Pb2MgSe3 (Immm), +3% biaxial strain in the (001) plane
functional: GLLB-SC
theoretical smallest valence-to-conduction band gap at the same k-point: 1.914 eV

C6H16ClIN2Zn (C2/c, No. 15), under 1 GPa pressure
functional: HSE06+D3(BJ)
theoretical smallest valence-to-conduction band gap at the same k-point: 6.030 eV

cadmium zinc indium oxide (CdZn2In2O6) (R3m, No. 160), ε_biax = +3% in the (11-20) plane, all other strains zero
functional: HSE06
theoretical smallest valence-to-conduction band gap at the same k-point: 1.825 eV
average of the two in-plane principal stresses (tension taken as positive): 8.098 GPa

AgBiOTe (Cmme), at 1.5 GPa
functional: HSE06
theoretical smallest valence-to-conduction band gap at the same k-point: 1.261 eV

zinc blende GaN, -1.6% axial strain in the [110] direction
functional: HSE06@PBE
theoretical smallest valence-to-conduction band gap at the same k-point: 2.995 eV
lab value: unstrained GaN (cubic, F-43m): band gap 3.23 eV (300 K)

chalcopyrite ZnGeAs2 (I-42d)
functional: evGW@r2SCAN
theoretical smallest valence-to-conduction band gap at the same k-point: 1.222 eV
lab value: band gap 1.15 eV (chalcopyrite, at Γ)

C10H8N6 (P21), at 0.5 GPa
functional: HISS
theoretical smallest valence-to-conduction band gap at the same k-point: 5.290 eV

HgCdSTe (R3m), +2% biaxial strain in the (0001) plane, other dimensions held
functional: M08-SO
theoretical smallest valence-to-conduction band gap at the same k-point: 1.590 eV

SiH3Cl (Cmc2_1, No. 36), under 4 GPa pressure
functional: rVV10
theoretical smallest valence-to-conduction band gap at the same k-point: 4.973 eV

wolframite InNbO4, (001) in-plane biaxial strain of +1%
functional: HSE06
theoretical smallest valence-to-conduction band gap at the same k-point: 4.974 eV
strain energy: 1.659 meV atom⁻¹
average of the two in-plane principal stresses (tension taken as positive): 2.813 GPa

ordered BaSe0.5Te0.5 (Pmmn, No. 59), (010) slab, 10.2 Å thick
functional: GW (G₀W₀@PBE)
theoretical smallest valence-to-conduction band gap at the same k-point: 3.146 eV

potassium thorium tin sulfide (K2ThSnS4) (P2/m, No. 10), at the lattice parameters of Tl2ThSnS4
functional: DSH
theoretical smallest valence-to-conduction band gap at the same k-point: 2.551 eV

potassium lithium tin telluride (K2Li2SnTe4) (Fmm2, No. 42), (001) in-plane biaxial strain of +2.4%
functional: r2SCAN
theoretical smallest valence-to-conduction band gap at the same k-point: 1.599 eV

AlGaS2Se (Cmc2_1, No. 36), ε_biax = +1.6% in the (010) plane, all other strains zero
functional: DD-r2SCANH
theoretical smallest valence-to-conduction band gap at the same k-point: 3.732 eV

CdBe4S2Se3 (Imm2, No. 44), +3% strain along [010], no Poisson relaxation
functional: PBEsol
theoretical smallest valence-to-conduction band gap at the same k-point: 2.028 eV

ordered RhAsTe0.75Se0.25 (R3, No. 146)
functional: LDA
theoretical smallest valence-to-conduction band gap at the same k-point: 0.981 eV

ordered AlAs0.25Sb0.75 (P3m1, No. 156), +3% strain along [0001], no Poisson relaxation
functional: PBE0
theoretical smallest valence-to-conduction band gap at the same k-point: 1.514 eV

Sn2Ge3S2Te3 (Cm)
functional: rVV10
theoretical smallest valence-to-conduction band gap at the same k-point: 0.379 eV

Ga2B3N5 (Cm, No. 8), (010) in-plane biaxial strain of -1.5%
functional: GW (G₀W₀@r2SCAN)
theoretical smallest valence-to-conduction band gap at the same k-point: 5.326 eV

yttrium indium oxide (YInO3) (Pnma, No. 62)
functional: HSE06
theoretical smallest valence-to-conduction band gap at the same k-point: 4.296 eV

tin tungsten oxide (SnWO5) (Cm, No. 8)
functional: PBEsol
theoretical smallest valence-to-conduction band gap at the same k-point: 1.344 eV

TlSbF6 (C2/m, No. 12), (100) slab, 11.4 Å thick
functional: HSE12s
theoretical smallest valence-to-conduction band gap at the same k-point: 5.456 eV

ordered Mg0.5Cd0.5S (P-4m2, No. 115), at the lattice parameters of MgCdSe2
functional: PBEsol+D3(BJ)
theoretical smallest valence-to-conduction band gap at the same k-point: 1.728 eV

In2Al3AsSb4 (R3m)
functional: HSE06
theoretical smallest valence-to-conduction band gap at the same k-point: 0.570 eV

ordered MgSe0.5Te0.5 (R-3m, No. 166), -0.5% axial strain in the [1-100] direction
functional: SOGGA11
theoretical smallest valence-to-conduction band gap at the same k-point: 1.508 eV

MgZn2S2Se (Imm2)
functional: PBEsol
theoretical smallest valence-to-conduction band gap at the same k-point: 2.003 eV

Ca2SiSe4 (Cmmm, No. 65)
functional: evGW@r2SCAN
theoretical smallest valence-to-conduction band gap at the same k-point: 1.526 eV
median energy of optical transitions: 6.935 eV

Sr4SbCl5 (Immm, No. 71)
functional: evGW@r2SCAN
theoretical smallest valence-to-conduction band gap at the same k-point: 3.264 eV

C5H3ClN2O2 (P1, No. 1)
functional: r2SCAN+rVV10
theoretical smallest valence-to-conduction band gap at the same k-point: 3.000 eV

Cs2NiTeO6 (P-3m1, No. 164), at the lattice parameters of Cs2PdTeO6
functional: PBEsol
theoretical smallest valence-to-conduction band gap at the same k-point: 1.379 eV

Si4C3Ge (I-42m, No. 121), under 5 GPa pressure
functional: HSE06
theoretical smallest valence-to-conduction band gap at the same k-point: 0.758 eV

Cu2SiSe3 (Imm2, No. 44), (010) slab, 11.5 Å thick
functional: HSE06
theoretical smallest valence-to-conduction band gap at the same k-point: 0.676 eV